First-principles data

- hexagonal NiRu7 in P-6m2: DFT-r2SCAN conventional cell volume 105.9 Å³, number of atoms in the cell 8